Within r2SCAN meta-GGA, Ba2Pd3PtSb4 (P-4m2) is found to have a small-sphere absorption in water over the 400–700 nm range of 25 μm²/μm³ and a small-sphere absorption in water over the 700–1350 nm range of 7.9 μm²/μm³. CaVNiP2 (I-4m2) was studied in r2SCAN meta-GGA, where its small-sphere absorption in water over the 400–700 nm range equals 17 μm²/μm³ and its small-sphere absorption in water over the 700–1350 nm range equals 5.3 μm²/μm³. Pd7CuSb2 (I4/mmm) was studied in r2SCAN meta-GGA, where its small-sphere absorption in water over the 400–700 nm range equals 19 μm²/μm³ and its small-sphere absorption in water over the 700–1350 nm range equals 5.3 μm²/μm³. Within r2SCAN meta-GGA, Ti4ZnGe7 (I-4m2) is found to have a small-sphere absorption in water over the 400–700 nm range of 9.4 μm²/μm³ and a small-sphere absorption in water over the 700–1350 nm range of 3.7 μm²/μm³. Within r2SCAN meta-GGA, V5Mo4Mn (P4/mmm) is found to have a small-sphere absorption in water over the 400–700 nm range of 10 μm²/μm³ and a small-sphere absorption in water over the 700–1350 nm range of 3.9 μm²/μm³. Within r2SCAN meta-GGA, Ca3Pd4Al7 (C2/m) is found to have a small-sphere absorption in water over the 400–700 nm range of 21 μm²/μm³ and a small-sphere absorption in water over the 700–1350 nm range of 4.1 μm²/μm³. Within r²SCAN+rVV10, Ca3Bi4 (Cmcm) is found to have a small-sphere absorption in water over the 400–700 nm range of 15 μm²/μm³ and a small-sphere absorption in water over the 700–1350 nm range of 5.7 μm²/μm³. CaLaPdSn2 (C2/m) was studied in r2SCAN meta-GGA, where its small-sphere absorption in water over the 400–700 nm range equals 17 μm²/μm³ and its small-sphere absorption in water over the 700–1350 nm range equals 5.7 μm²/μm³.